DFT results

Ag2CuClBr2 (P3m1) / DFT (PBE) / cell volume V (6 atoms): 132.7 Å³
NbPtS3Se (P3m1, no. 156) / HSE06+D3(BJ) / cell volume V: 109.5 Å³ / number of formula units Z: 1